Computed values

USc3Rb4Te8 (R-3m, No. 166) by r²SCAN+rVV10 => hole eff. mass (ab plane) 1.9 mₑ
alpha-manganese pyrovanadate by r²SCAN+U => hole mass 9° off the bc-plane normal 2.3 mₑ, mh* at 12° from [011] 5.5 mₑ, hole mass 27° off the (010) normal 16 mₑ
LuCsF4 (Cmcm, No. 63) by DFT (r2SCAN) => hole effective mass along the a axis 27 mₑ, hole effective mass along c 38 mₑ
Cs3Cu3P2 (R-3m) by r²SCAN+rVV10 => hole eff. mass (ab plane) 1.3 mₑ, hole effective mass along c 1.3 mₑ
C13H11N3O3S (C2, No. 5) by r²SCAN+rVV10 => valence-band hole effective mass at an angle of 2° to a 12 mₑ, hole effective mass along the b axis 12 mₑ
AgCrSnSe2S2 (Imm2) by DFT (r2SCAN) => hole effective mass along the a axis 1.3 mₑ, hole effective mass along c 1.6 mₑ, hole effective mass along the b axis 2.3 mₑ
SnMgK2O4 (I-4, No. 82) by DFT (r2SCAN) => hole eff. mass (ab plane) 10 mₑ, hole effective mass along c 11 mₑ
Tl4TeBr2 (I-42d, No. 122) by r²SCAN+rVV10 => hole eff. mass (ab plane) 1.0 mₑ, hole effective mass along c 2.3 mₑ
RhCaF5 (C2/c, No. 15) by DFT (r2SCAN) => hole effective mass along c 2.5 mₑ, hole effective mass perpendicular to the bc plane 21 mₑ, hole effective mass along the b axis 29 mₑ
C19H24N4O3 (P1, No. 1) by r²SCAN+rVV10 => mh* along [1−10] 2.2 mₑ
Ag3Cs3As2 (R-3m, No. 166) by r²SCAN+rVV10 => hole eff. mass (ab plane) 1.4 mₑ, hole effective mass along c 1.1 mₑ
Tl3Cs2Br5 (C2/m, No. 12) by r²SCAN+rVV10 => hole mass 20° off the bc-plane normal 1.2 mₑ, m* of holes at 20° from the c-axis 3.5 mₑ, hole effective mass along the b axis 4.7 mₑ